Calculated properties

Q: What does r2SCAN+rVV10 give for a-InGeTe (atomic ratio In:Ge:Te = 20:50:30) (remark: a learned potential made the glass)?
A: The phonon entropy S_ph (T = 300 K) is 5.16 k_B per atom and the phonon zero-point energy is 23.6 meV atom⁻¹.

Task: estimate the r2SCAN+rVV10 result for a-HfLaSiON (27.4 at.% Hf, 9 at.% La, 2.7 at.% Si, 34.7 at.% O and 26.1 at.% N) (remark: a learned potential made the glass).
Answer: phonon entropy S_ph (T = 300 K) 2.60 k_B per atom and phonon zero-point energy 66.1 meV atom⁻¹

Task: estimate the r2SCAN+rVV10 result for a-C:H (45 at.% H, density 2.090 g/cm³) (remark: a learned potential made the glass; the glass is under strong stress).
Answer: phonon entropy S_ph (T = 300 K) 0.506 k_B per atom and phonon zero-point energy 240 meV atom⁻¹

Q: What does r2SCAN+rVV10 give for amorphous tantalum titanium zirconium oxide (Ti/(Ta+Ti+Zr) = 0.33, Zr/(Ta+Ti+Zr) = 0.28) (remark: a learned potential made the glass)?
A: The phonon entropy S_ph (T = 300 K) is 2.26 k_B per atom and the phonon zero-point energy is 72.2 meV atom⁻¹.

Task: estimate the r2SCAN meta-GGA result for Fe–Co–Mo–B metallic glass (55 at.% Fe, 22 at.% Co, 10 at.% Mo and 13 at.% B) (remark: a learned potential made the glass).
Answer: phonon entropy S_ph (T = 300 K) 3.31 k_B per atom and phonon zero-point energy 43.5 meV atom⁻¹

Q: What does r2SCAN+rVV10 give for amorphous bismuth titanium tellurium oxide (Bi/(Bi+Ti+Te) = 0.28, Ti/(Bi+Ti+Te) = 0.07) (remark: a learned potential made the glass)?
A: The phonon entropy S_ph (T = 300 K) is 3.07 k_B per atom and the phonon zero-point energy is 59.1 meV atom⁻¹.

Q: What does r2SCAN meta-GGA give for Fe–Co–Hf–B metallic glass (70 at.% Fe, 17 at.% Co, 5 at.% Hf and 8 at.% B) (remark: a learned potential made the glass)?
A: The phonon entropy S_ph (T = 300 K) is 3.42 k_B per atom and the phonon zero-point energy is 40.9 meV atom⁻¹.

Task: estimate the r2SCAN+rVV10 result for amorphous Sb13In6Se81 (remark: a learned potential made the glass).
Answer: phonon entropy S_ph (T = 300 K) 5.36 k_B per atom and phonon zero-point energy 23.1 meV atom⁻¹

Task: estimate the r2SCAN+rVV10 result for a-Ge–Si–Te (11 at.% Ge, 23 at.% Si and 66 at.% Te) (remark: a learned potential made the glass).
Answer: phonon entropy S_ph (T = 300 K) 5.17 k_B per atom and phonon zero-point energy 27.9 meV atom⁻¹

Task: estimate the r2SCAN+rVV10 result for amorphous Ta58Y31Hf11 oxide (remark: a learned potential made the glass).
Answer: phonon entropy S_ph (T = 300 K) 2.48 k_B per atom and phonon zero-point energy 68.5 meV atom⁻¹

Task: estimate the r2SCAN+rVV10 result for a-HfAlSiON (28 at.% Hf, 10 at.% Al, 2 at.% Si, 30 at.% O and 30 at.% N) (remark: a learned potential made the glass).
Answer: phonon entropy S_ph (T = 300 K) 2.26 k_B per atom and phonon zero-point energy 75.0 meV atom⁻¹

Task: estimate the r2SCAN+rVV10 result for amorphous aluminum boron zirconium oxide (B/(Al+B+Zr) = 0.25, Zr/(Al+B+Zr) = 0.05) (remark: a learned potential made the glass).
Answer: phonon entropy S_ph (T = 300 K) 1.54 k_B per atom and phonon zero-point energy 100 meV atom⁻¹